SrGeF6 (R-3)
functional: DFT-r2SCAN
average electron effective mass: 0.65 m_0

trigonal TcAgKBr$_6$ (P$\bar{3}$1c)
functional: r2SCAN+rVV10
calculated E$_g$ (direct): 1.27 eV

BaTi2F11 (Ima2)
functional: DFT-r2SCAN
volume scaling exponent of the magnetic moment: 0.05
bulk modulus (K): 32.5 GPa

Sc4As3 (I-43d)
functional: DFT-r2SCAN
E$_f$: -1.35 eV/atom

FeGa2S4 (I-42m)
functional: DFT-r2SCAN
rms thermal displacement of Fe atoms parallel to c at 298 K: 0.089 angstrom
u$_{rms}$,⊥c(Fe, 298 K): 0.107 angstrom
rms thermal displacement of Ga atoms parallel to c at 298 K: 0.100 angstrom
u$_{rms}$,⊥c(Ga, 298 K): 0.091 angstrom
rms thermal displacement of S atoms parallel to c at 298 K: 0.095 angstrom
u$_{rms}$,⊥c(S, 298 K): 0.097 angstrom

monoclinic Cs$_4$H$_5$Se$_3$O$_{16}$As (P2$_1$)
functional: DFT-r2SCAN
volume per atom: 16.9 Å3/atom

hexagonal Mn$_3$Sr$_5$O$_{12}$F (P6$_3$/m)
functional: r2SCAN+U
effective valence band density of states (300 K): 6.4e+20 cm⁻³
energy offset ΔE to the next same-spin valence band: 0.00 eV
E$_{VBM}$ − E$_{VBM}$(opposite spin): 1.20 eV

tetragonal ZnCa$_2$ (I4/mcm)
functional: DFT-r2SCAN
Drude plasma energy ħΩ_p: 4.48 eV
Fermi velocity v$_F$ (rms): 5.56 ×10⁵ m/s
ρλ: 14.7 ×10⁻¹⁶ Ω m²
minimum plasma frequency: 4.32 eV
plasma frequency along the direction where it is highest: 4.80 eV
resistivity × MFP along the best axis: 14.1 ×10⁻¹⁶ Ω m²